DFT results

[r²SCAN+rVV10] amorphous As₄₉Te₄₀Se₁₁ (at.%) (remark: a learned potential made the glass): electronic dielectric constant = 14.4, static permittivity ε_s = 21.6
[r²SCAN+rVV10] amorphous Ge₇Se₉₃ (at.%) (remark: a learned potential made the glass): electronic dielectric constant = 7.18, static permittivity ε_s = 8.79
[r²SCAN+rVV10] amorphous As₃₃Se₂₈S₃₉ (at.%) (remark: a learned potential made the glass): electronic dielectric constant = 6.28, static permittivity ε_s = 8.24
[r²SCAN+rVV10] amorphous Ta₂O₅–Y₂O₃–Al₂O₃ (80 mol% Ta₂O₅, 14 mol% Y₂O₃, 6 mol% Al₂O₃) (remark: a learned potential made the glass): electronic dielectric constant = 4.11, static permittivity ε_s = 17.7
[r²SCAN+rVV10] amorphous Ge₅Sb₃₄Se₅₆S₅ (at.%) (remark: a learned potential made the glass): electronic dielectric constant = 9.35, static permittivity ε_s = 24.3
[r²SCAN+rVV10] amorphous SiO₂–BaO (72 mol% SiO₂, 28 mol% BaO) (remark: a learned potential made the glass): electronic dielectric constant = 2.57, static permittivity ε_s = 8.07
[r²SCAN+rVV10] amorphous As31Te50Se19 (remark: a learned potential made the glass): electronic dielectric constant = 15.0, static permittivity ε_s = 27.1
[r²SCAN+rVV10] amorphous B₂₅C₄₈H₂₇ (2.213 g/cm3) (remark: a learned potential made the glass; the glass is under strong stress): electronic dielectric constant = 9.38, static permittivity ε_s = 12.2
[r²SCAN+rVV10] amorphous MgO–ZnO–Ga₂O₃–HfO₂ (32.8 mol% MgO, 32.8 mol% ZnO, 13 mol% Ga₂O₃, 21.5 mol% HfO₂) (remark: a learned potential made the glass): electronic dielectric constant = 3.63, static permittivity ε_s = 12.9
[r²SCAN+rVV10] amorphous 69.4SiO₂·10.8B₂O₃·3.1BaO·10.4Na₂O·6.3K₂O (remark: a learned potential made the glass): electronic dielectric constant = 2.23, static permittivity ε_s = 5.85
[r²SCAN+rVV10] amorphous GeO₂–SnO₂–In₂O₃–ZnO (32.8 mol% GeO₂, 30.5 mol% SnO₂, 13 mol% In₂O₃, 23.7 mol% ZnO) (remark: a learned potential made the glass): electronic dielectric constant = 3.97, static permittivity ε_s = 13.3
[r²SCAN+rVV10] amorphous Ge₁₃Sb₁₇Te₅₉Se₁₁ (at.%) (remark: a learned potential made the glass): electronic dielectric constant = 20.1, static permittivity ε_s = 44.8